Simulation summary

Co₃SnB (space group Pm-3m, cubic)
functional: DFT (r2SCAN)
Bader partial charge averaged over Co sites: -0.01 e
Bader partial charge averaged over Sn sites: 0.53 e
Bader partial charge averaged over B sites: -0.50 e

TiNb3Mn4 (space group P4/mmm)
functional: DFT (r2SCAN)
Bader partial charge averaged over Ti sites: 1.22 e
Bader partial charge averaged over Nb sites: 0.69 e
Bader partial charge averaged over Mn sites: -0.83 e

Y₃Si₅ON₉ (space group Pbcm, orthorhombic)
functional: DFT (r2SCAN)
Bader partial charge averaged over Y sites: 2.16 e
Bader partial charge averaged over Si sites: 3.19 e
Bader partial charge averaged over O sites: -1.62 e
Bader partial charge averaged over N sites: -2.31 e

VMn2Pd5 (space group Pbam)
functional: DFT (r2SCAN)
Bader partial charge averaged over V sites: 1.08 e
Bader partial charge averaged over Mn sites: 0.84 e
Bader partial charge averaged over Pd sites: -0.55 e

Cs₂Te₂O₅ (space group Pbca, orthorhombic)
functional: DFT (r2SCAN)
Bader partial charge averaged over Cs sites: 0.87 e
Bader partial charge averaged over Te sites: 2.26 e
Bader partial charge averaged over O sites: -1.25 e

half-Heusler ScPdSb
functional: DFT (r2SCAN)
Bader partial charge averaged over Sc sites: 1.63 e
Bader partial charge averaged over Pd sites: -1.14 e
Bader partial charge averaged over Sb sites: -0.49 e

Ni₃Pt₇ (space group P-1, triclinic)
functional: DFT (r2SCAN)
Bader partial charge averaged over Ni sites: 0.49 e
Bader partial charge averaged over Pt sites: -0.21 e

ScWReO8 (space group P3m1)
functional: r2SCAN+rVV10
Bader partial charge averaged over Sc sites: 2.21 e
Bader partial charge averaged over W sites: 2.98 e
Bader partial charge averaged over Re sites: 2.99 e
Bader partial charge averaged over O sites: -1.02 e